Calculated properties

When tetragonal TiCo₂Al in P4/mmm is calculated with EAM (force field) (remark: doubtful: it relaxed to a cell whose proportions differ from the given one's by over 8%), the volume of the conventional unit cell (4 atoms) is 55.49 Å³.
When trigonal Ti₃Se₄Te₂ in P3m1 is calculated with optB88-vdW, the unit cell volume is 216.1 Å³ and the number of formula units Z is 1.
We ran DFT (r2SCAN) on orthorhombic Ru₆TaMo₅Ni₄ in Fmm2 and found that its cell volume is 878.1 Å³, its number of atoms in the cell is 64 and its volume per atom is 13.72 Å³.
When hexagonal B₂O₃ in P-6 is calculated with r²SCANh, the unit cell volume is 855.0 Å³ and the number of atoms in the cell is 60.
We ran DFT (r2SCAN) on IrSn2 in Cmce and found that its unit cell volume is 494.4 Å³, its number of atoms in the cell is 24 and its volume per atom is 20.60 Å³.
When triclinic ordered NaAgGa₀.₅Al₁.₅O₄ in P1 is calculated with hybrid DFT (HSE06), the volume of the conventional unit cell (16 atoms) is 205.4 Å³.
We ran hybrid DFT (HSE06) on Na3HgF6 in R3 and found that its conventional cell volume (hexagonal axes, 30 atoms) is 440.3 Å³.
We ran DFT-PBEsol on rhombohedral FeCr₃S₆ in R3 and found that its unit cell volume (hexagonal axes) is 491.1 Å³, its number of atoms in the cell is 30 and its volume per atom is 16.37 Å³.